Task: estimate the r²SCAN result for Sr3Pd2Cu2Ge4 (Immm).
Answer: formation energy -0.60 eV/atom

Task: estimate the r2SCAN+U shifted to the HSE06 gap result for rhombohedral CrMoO3 (R-3).
Answer: refractive index at long wavelengths 2.51, electronic permittivity 6.28, refractive index at 589 nm 2.71, birefringence at long wavelengths 0.018, birefringence at 589 nm 0.029 and Abbe number 7.3

Q: What does r²SCAN give for orthorhombic SrCaCuGeSi2 (Fmmm)?
A: The field gradient Vzz (Sr) is 0.88 ×10²¹ V/m², the field gradient's asymmetry (Sr) is 0.62, the quadrupole coupling size (Sr) is 6.50 MHz, the highest NQR line (Sr) is 1.05 MHz, the field gradient Vzz (Ca) is -0.15 ×10²¹ V/m² and the field gradient's asymmetry (Ca) is 0.99.

Task: estimate the r2SCAN with HSE06 band edges result for the amorphous Al2O3/crystalline MoZrN2 interface (remark: a learned potential made the glass; doubtful).
Answer: hole barrier 4.91 eV

Task: estimate the r2SCAN+rVV10 with HSE06 band edges result for interstitial Tl in TlLuTe2 (R-3m) (in the growth that favours it most).
Answer: formation energy with Fermi level at valence band top (charge +1) 1.61 eV and formation energy with Fermi level at valence band top (charge 0) 2.38 eV

Q: What does r2SCAN+rVV10 give for monoclinic K2SnS2 (P21/c)?
A: The volume is 30.6 Å³/atom.

Task: estimate the r²SCAN result for hexagonal BaAg2Ga (P63/mmc).
Answer: shear modulus 17.8 GPa, Young's modulus 47.1 GPa, Poisson ratio 0.32, density 6.60 g/cm³, hydrostatic bulk modulus 43.8 GPa and universal anisotropy index 1.3

Task: estimate the r2SCAN+U and HSE06 result for tetragonal LuCrO4 (I4122).
Answer: strongest infrared line 777 cm-1, strongest infrared line's intensity 2267 km/mol, total infrared intensity 5700 km/mol and highest polar longitudinal frequency 948 cm-1

Task: estimate the r2SCAN+rVV10 result for the (100) surface of La5ZnTe4 (I4/m) (ending in half a plane of LaZn over LaTe).
Answer: surface energy 0.85 J/m2

Q: What does r2SCAN+rVV10 give for orthorhombic La3ScTe4 (Cmmm)?
A: The interband ε2 (0.5 eV) is 11, the interband ε2 (0.75 eV) is 4.5, the interband ε2 (1 eV) is 3.7, the interband ε2 (1.25 eV) is 3.2, the interband ε2 (1.5 eV) is 2.7 and the interband ε2 (2 eV) is 3.2.

Task: estimate the MACE-MPA-0 (machine-learned potential) result for full-Heusler LuPd2Sn (+1.5% [001]/[110] shear strain) (remark: without LO-TO splitting).
Answer: highest zone-center phonon frequency 139 cm-1

Q: What does r²SCAN give for monoclinic Ca2NiPtO6 (C2/m)?
A: The theoretical band gap is 0.11 eV.

Task: estimate the HSE06 with spin–orbit coupling result for p-type carriers in rhombohedral LaAgTeS (R-3m).
Answer: Seebeck coefficient at 300 K (doping 1e+18 per cm³) 485 μV/K, Seebeck coefficient at 300 K (doping 1e+19 per cm³) 288 μV/K, Seebeck coefficient at 300 K (doping 1e+20 per cm³) 108 μV/K and Seebeck coefficient at 300 K (doping 1e+21 per cm³) 35 μV/K

Q: What does r2SCAN+rVV10 give for an amorphous solid of 20.0% Ge, 8.0% Se, 72.0% Te by atoms (remark: a learned potential made the glass; this method failed its lab check; its conductivities tend to be low)?
A: The Allen-Feldman thermal conductivity (100 K) is 0.121 W/(m K), the Allen-Feldman thermal conductivity (150 K) is 0.125 W/(m K), the Allen-Feldman thermal conductivity (200 K) is 0.127 W/(m K), the Allen-Feldman thermal conductivity (250 K) is 0.128 W/(m K), the Allen-Feldman thermal conductivity (400 K) is 0.129 W/(m K) and the Allen-Feldman thermal conductivity (500 K) is 0.129 W/(m K).

Task: estimate the r2SCAN+rVV10 result for AgS3Br (P-1).
Answer: energy above hull 56 meV/atom, cohesive energy 2.89 eV/atom and density 3.69 g/cm³

Q: What does r²SCAN give for FePd9Sn2 (P4/mmm)?
A: The plasma frequency is 3.27 eV, the rms Fermi velocity is 3.71 ×10⁵ m/s, the resistivity times mean free path is 20.5 ×10⁻¹⁶ Ω m², the lowest plasma frequency is 3.09 eV, the highest plasma frequency is 3.36 eV and the resistivity times mean free path along best axis is 20.1 ×10⁻¹⁶ Ω m².

Task: estimate the r²SCAN result for La3Mg2Co (Cmmm).
Answer: interband ε2 (3 eV) 10 and interband ε2 (5 eV) 3.4

Task: estimate the r2SCAN with HSE06 band edges result for HfB2 in contact with 6H-SiC (0001) (remark: this method failed its lab check).
Answer: electron barrier 0.62 eV and hole barrier 2.29 eV

Q: What does r²SCAN give for Li2PdTeO6 (R3)?
A: The energy above hull is 0.0 meV/atom, the cohesive energy is 4.00 eV/atom, the density is 5.28 g/cm³ and the formation energy with spin-orbit coupling is -1.337 eV/atom.

Q: What does PET-MAD-S 1.6 (machine-learned potential) give for hexagonal Zr2Si (dizirconium silicide) (P-62m)?
A: The energy relative to the P4/nmm structure is -68.94 meV/atom.

Task: estimate the r2SCAN with spin–orbit coupling result for n-type carriers in orthorhombic CaScO(BO3) (Pnma).
Answer: Seebeck coefficient at 300 K (doping 1e+18 per cm³) -645 μV/K, Seebeck coefficient at 300 K (doping 1e+19 per cm³) -447 μV/K, Seebeck coefficient at 300 K (doping 1e+20 per cm³) -254 μV/K and Seebeck coefficient at 300 K (doping 1e+21 per cm³) -80 μV/K

Q: What does r²SCAN give for Cr6AlSi (Pm-3)?
A: The interband ε2 (0.5 eV) is 59, the interband ε2 (0.75 eV) is 31, the interband ε2 (1 eV) is 29, the interband ε2 (1.25 eV) is 34, the interband ε2 (1.5 eV) is 34 and the interband ε2 (2 eV) is 26.

Q: What does r²SCAN give for rhombohedral SnGe6Pb (R3m)?
A: The lowest optical phonon at the zone centre (negative if imaginary) is 22.97 cm⁻¹.

Q: What does PBEsol give for SnC6Si (Amm2)?
A: The volume is 17.3 Å³/atom.

Task: estimate the r2SCAN+rVV10 result for monoclinic Ba6Se3I2 (C2/m).
Answer: states at the Fermi level per eV per atom of its element (Ba 5d) 0.83, states at the Fermi level per eV per atom of its element (Se 4p) 0.032 and states at the Fermi level per eV per atom of its element (I 5p) 0.032

Task: estimate the r²SCAN result for rhombohedral Sc2Zr5O13 (R3).
Answer: rms displacement at 298 K (Sc, c) 0.097 Å, rms displacement at 298 K (Sc, perpendicular to c) 0.066 Å, rms displacement at 298 K (Zr, c) 0.060 Å, rms displacement at 298 K (Zr, perpendicular to c) 0.060 Å, rms displacement at 298 K (O, c) 0.077 Å and rms displacement at 298 K (O, perpendicular to c) 0.078 Å

Q: What does r2SCAN+rVV10 give for a monoclinic GdHCl2(100) slab (P21/m)?
A: The surface ionization energy is 7.52 eV.

Task: estimate the HSE06 result for Nb_W in monoclinic YWN3 (P21/m) (remark: further charges may be stable).
Answer: transition level above valence band (+3/-1) 0.62 eV and transition level below conduction band (+3/-1) 1.77 eV

Task: estimate the HSE03 result for tetragonal AgInSb (I4mm).
Answer: volume 23.8 Å³/atom

Q: What does r²SCAN give for triclinic Sr7Ir4O19 (P-1) (remark: has imaginary modes)?
A: The most imaginary phonon frequency is -27 cm-1, the highest phonon frequency is 781 cm-1 and the highest longitudinal phonon frequency at gamma is 777 cm-1.

Q: What does r²SCAN give for hexagonal Au2Zn (P63/mmc)?
A: The resistivity times mean free path along worst axis is 9.81 ×10⁻¹⁶ Ω m².

Task: estimate the r²SCAN result for KNa2AuO2 (Pnnm).
Answer: electron Frohlich coupling 5.28, electron polaron binding 161 meV and mean longitudinal polar phonon 28 meV